First-principles data

r2SCAN+U run on BaMo(PO4)2 [P-1] finished: Δa/a_0 in percent at a ΔV/V_0 of 1% = 0.42, percent change in lattice parameter b per 1% change in volume = 0.46, percent expansion of the c axis for 1% volume expansion = 0.35
r2SCAN meta-GGA run on NaSmP4O12 [P2_1/c] finished: electron effective mass = 0.61 m_0
r2SCAN with HSE06 band edges run on Sr2ZnPdO5 [Cmc2_1], F_O defect, 4a site at x = 0, y = 0.36, z = 0.68, in equilibrium with the competing phases the host would decompose into finished: defect formation energy ΔH_D,q (q = +1, E_F = E_V) = -0.29 eV, defect formation energy ΔH_D,q (q = 0, E_F = E_V) = 1.03 eV
r2SCAN+U run on MgFe4P12O36 [P1] finished: K_0 = 82 GPa